Simulation summary

| crystal | symmetry | case | functional | remark | result |
|---|---|---|---|---|---|
| Ba3BiZr2O9 | P-3m1 | - | r²SCAN | - | electric field gradient Vzz at Bi -0.97 ×10²¹ V/m²; η of the EFG at Bi 0.00; magnitude of the Bi quadrupole coupling constant 9.86 MHz; max. NQR freq. (Bi) 1.64 MHz; electric field gradient Vzz at Zr 0.46 ×10²¹ V/m²; η of the EFG at Zr 0.00 |
| filled skutterudite Os4SrSb12 | - | - | r²SCAN | - | unscreened intraband plasma energy 2.02 eV; lowest bulk plasmon energy 16.33 eV; percentage of solar radiation absorbed by an opaque slab 57 %; visible light transmission (VLT) through a 10 nm film 21 %; mean imaginary part of the interband dielectric function from 800 to 2500 nm 7.4 |
| Cr2OSe | #11 | - | r²SCAN | - | net magnetization 0.00 μB per atom |
| Rb2GeH2 | #2 | - | r²SCAN | the magnetic order is undecided | largest local moment 0.01 Bohr magnetons; saturation magnetization 0.01 T; unsigned degree of spin polarisation at EF 27 % |
| UCdNa2S4 | #10 | - | r²SCAN | - | m*h,b 0.80 mₑ |
| Zn2PO4F | #15 | - | r²SCAN | - | me* 0.43 mₑ |
| zinc-blende GaAs | F-43m | Zn on Ga's site next to a vacancy of As | HSE | the host may rearrange around Zn_Ga–v_As(-2); shallow levels aren't counted | lower limit of the stable charge-state range -2 e |
| C36H26N8 | P-1 | - | r2SCAN+rVV10 | - | energy separation between the two highest valence bands 0.40 eV |
| W4Ti | #87 | - | PBEsol+DMFT | - | maximum dynamically screened moment of a d shell in the paramagnetic state 0.100 Bohr magnetons; largest instantaneous d-shell moment m_inst 1.588 Bohr magnetons; m*/m_band 1.039 |
| diamond-cubic Si | - | diffusion of interstitial Ar, q = 0 | r²SCAN | - | migration energy Em for 3D transport 1.18 eV |
| AlB5N5As | #187 | - | PET-OMat-S (machine-learned potential) | doubtful: it includes the strain energy of another functional's geometry | formation energy per atom -0.01 eV/atom |
| CuPt12Co3 | #123 | - | r²SCAN | - | electric field gradient Vzz at Cu 0.17 ×10²¹ V/m²; η of the EFG at Cu 0.00; magnitude of the Cu quadrupole coupling constant 0.889 MHz; max. NQR freq. (Cu) 0.445 MHz |